Simulation summary

formula; symmetry; case; theory; remark; result
C4 F6 O4 Ru1; P1̄; -; r2SCAN+rVV10; -; formation energy -1.44 eV/atom
Ag2 Se3 Si1; P2₁/c; As at the Se position (As_Se), site multiplicity 4, Wyckoff letter e, coordinates 0.34 0.18 0.02; HSE; -; "transition level above valence band (0/-1) 0.68 eV; transition level below conduction band (0/-1) 1.00 eV"
Ge1 O4 Ti1; Cmmm; at 10 GPa; TPSSh; -; theoretical smallest direct gap 2.359 eV
scandium indium nitride Sc₂InN; P6₃/mmc; -; r²SCAN; -; phonon energy below which half of the resistivity at 77 K lies 12 meV
lutetium indium oxide LuInO₃; Ibca; -; r2SCANh; -; formation energy -2.84 eV/atom
C₂₆H₃₈N₆S₂; P1̄; -; r2SCAN+rVV10 shifted to the HSE06 gap; -; "refractive index at long wavelengths 1.74; electronic permittivity 3.03; refractive index at 589 nm 1.78; birefringence at long wavelengths 0.189; birefringence at 589 nm 0.212; Abbe number 30"
Hf-Ti compound Hf₃Ti; Pmm2; -; r²SCAN; -; "states at Fermi level with spin-orbit coupling 0.71 per eV per atom; cohesive energy with spin-orbit coupling 5.64 eV/atom"
cesium silver fluoride Cs₃Ag₂F₉; P3̄m1; -; r²SCAN; -; "mean Bader basin volume (Cs) 33.1 Å³; mean Bader basin volume (Ag) 12.5 Å³; mean Bader basin volume (F) 15.4 Å³"
BaCdGe; P63/mmc; -; r²SCAN; -; "colour CIELAB (L*) 73; colour CIELAB (a*) 5; colour CIELAB (b*) 8; colour CIELAB (C*) 9"
As1 La1 Sr1 Te1; R3m; at 600 kelvin; r2SCAN+rVV10; -; "lattice thermal conductivity 3.1 W/(m K); isotopically pure lattice thermal conductivity 3.1 W/(m K); lattice thermal conductivity in 100 nm grains 2.5 W/(m K); lattice thermal diffusivity 2.5 mm²/s; isochoric heat capacity 1.24 MJ/(m³ K); heat capacity weighted anharmonic linewidth percent of frequency 1.7"
copper osmium oxide CuOs₂O₆; Immm; -; r2SCAN+U; -; "largest atomic moment 0.85 μB; magnetisation 0.00 T; size of the spin polarisation at Fermi level 0.00 %; lead of parallel spins over the best other order -55 meV per magnetic atom"
Cr-Ga compound CrGa₄; Im3̄m; -; r2SCAN + spin-orbit coupling; The undoped crystal's own electrons and holes change the coefficient by 10 μV/K or more up to 10²¹ per cm³ at 300 K, up to 10²¹ at 600 K and up to 10²¹ at 900 K, and the second set's often at heavier doping and lower temperature too. Those values hang on the overlap, and on giving electrons and holes the same relaxation time. HSE06 gives these bands no gap; "undoped Seebeck coefficient (300 K) 19 μV/K; undoped Seebeck coefficient (600 K) 26 μV/K; undoped Seebeck coefficient (900 K) 23 μV/K"